InV4NiSe8 (F-43m) was studied in GGA-PBEsol (remark: another spin order may be lower), where its magnetic moment equals 5.00 μB/formula unit.

Within r2SCAN meta-GGA, As2 Ba2 O8 Sr1 (R-3m) is found to have a total magnetic moment of 0.00 μB/formula unit.

Mn1 P1 Si1 (Aea2) was studied in r2SCAN meta-GGA, where its net moment per formula unit equals 0.00 μB.

Ga4 La3 (R-3) was studied in r2SCAN meta-GGA, where its total spin moment per formula unit equals 0.00 μB.

Within HSEsol, Cu1 Ge7 Sc16 Se32 (P-43m) is found to have a total magnetic moment of 0.00 μB/formula unit.

Pb1 S3 Ti1 (P21/c) was studied in r2SCAN meta-GGA, where its magnetic moment equals 0.00 μB per formula unit.

Within r2SCAN+rVV10, Hf3TiC2Cl4 (P3m1) is found to have a magnetic moment per formula unit of 0.00 μB.

Co1 Fe1 (P-6m2) was studied in GGA-PBEsol (remark: another spin order may be lower), where its total magnetic moment equals 4.04 μB/formula unit.